| Compound | Symmetry | Case | Theory | Result |
|---|---|---|---|---|
| Hf12Re3Ir49 | Fm-3m | - | r²SCAN, harmonic | upper edge divided by lower edge of the lowest-frequency gap in the r2SCAN phonon spectrum (set to 1 without a gap) 1; E_ZPE (r2SCAN) 26.7 meV atom⁻¹; r2SCAN vibrational entropy at 298 K 2259 J/(mol K) |
| Ni4Cu | I4/m | (110) surface, 3.9 Å film | PBEsol+DMFT | Sommerfeld coefficient γ 152.90 mJ/(mol K²) |
| Ru2Ni | I4/mmm | - | PBEsol+DMFT | Sommerfeld coefficient γ 13.854 mJ/(mol K²) |
| GaZrS | P4/nmm | - | DFT-r2SCAN | formation energy relative to the convex hull 29 meV atom⁻¹; cohesive energy per atom 5.07 eV per atom; Fermi-level density of states 0.40 per eV per atom; band-structure Sommerfeld coefficient γ_band 2.82 mJ/(mol K²); density ρ 5.96 g/cm3 |
| Pd7GeP2 | I4/mmm | - | DFT-r2SCAN | formation energy relative to the convex hull 63 meV atom⁻¹; cohesive energy per atom 4.39 eV per atom; Fermi-level density of states 0.54 per eV per atom; band-structure Sommerfeld coefficient γ_band 12.6 mJ/(mol K²); density ρ 9.71 g/cm3 |
| Ba8Ni2Au | C2/m | - | DFT-r2SCAN | formation energy relative to the convex hull 88 meV atom⁻¹; cohesive energy per atom 2.71 eV per atom; Fermi-level density of states 0.72 per eV per atom; band-structure Sommerfeld coefficient γ_band 18.6 mJ/(mol K²); density ρ 4.39 g/cm3; ΔEf with SOC -0.074 eV per atom |
| rock salt ScAs | Fm-3m | at: L | r²SCAN, harmonic | upper edge divided by lower edge of the lowest-frequency gap in the r2SCAN phonon spectrum (set to 1 without a gap) 1; E_ZPE (r2SCAN) 34.7 meV atom⁻¹; r2SCAN vibrational entropy at 298 K 59.4 J/(mol K); ω_min(L) from r2SCAN (negative if imaginary) 167 cm^-1 |
| RbCoCl3 | P63/mmc | - | r²SCAN+U+rVV10 | S_vib at 50 K 30.5 J/(mol K); S_vib at 100 K 77.5 J/(mol K); S_vib at 200 K 148.0 J/(mol K); S_vib at 298 K 194.5 J/(mol K); S_vib at 600 K 279.5 J/(mol K); S_vib at 1000 K 342.5 J/(mol K) |
| Mg3Pt2 | C2/m | - | DFT-r2SCAN | formation energy relative to the convex hull 54 meV atom⁻¹; cohesive energy per atom 4.06 eV per atom; Fermi-level density of states 0.29 per eV per atom; band-structure Sommerfeld coefficient γ_band 3.45 mJ/(mol K²); density ρ 9.49 g/cm3; ΔEf with SOC -0.730 eV per atom |
| Y2MnNi3Ge4 | P-4m2 | - | DFT-r2SCAN | formation energy relative to the convex hull 1 meV atom⁻¹; cohesive energy per atom 4.78 eV per atom; Fermi-level density of states 0.36 per eV per atom; band-structure Sommerfeld coefficient γ_band 8.5 mJ/(mol K²); density ρ 7.14 g/cm3 |
| PtAl2 alloyed with Cu at 1 of 7 Pt positions and In at 6 of 14 Al positions | - | - | DFT-r2SCAN | relative formation volume 2.79 %; formation energy -0.7001 eV/atom; energy above competing phases 0.0489 eV/atom |
| Co6BSn2 | Fm-3m | - | PBEsol+DMFT | Sommerfeld coefficient γ 39.258 mJ/(mol K²) |